Computed values

Y4Al4O11 (P1, triclinic), valence-band holes by r²SCAN + SOC → peak thermoelectric power factor per relaxation time at 300 K 7.7 ×10¹⁰ W/(m K² s), peak thermoelectric power factor per relaxation time at 600 K 14 ×10¹⁰ W/(m K² s), peak thermoelectric power factor per relaxation time at 900 K 20 ×10¹⁰ W/(m K² s)
Hf4N2AsTe (P-6m2, hexagonal), at the lattice parameters of Hf4C2AsTe by hybrid DFT (HSE06) → mean density of states in a window of roughly ±0.2 eV centred on E_F 0.358 states/eV per atom
NbVSi2As2 (P4mm, tetragonal) by DFT (r2SCAN) → V_zz at the Nb nucleus -3.94 ×10²¹ V/m², niobium electric field gradient (EFG) asymmetry parameter 0.00, Nb quadrupolar coupling constant C_Q (absolute value) 30.5 MHz, highest-frequency Nb NQR line 5.08 MHz, V_zz at the V nucleus -4.55 ×10²¹ V/m², vanadium electric field gradient (EFG) asymmetry parameter 0.00
SrPtSi3 (I4mm, tetragonal) by PBEsol + SOC → plasma frequency along the a axis 4.7 eV, Drude plasma energy ħω_p in the c direction 3.9 eV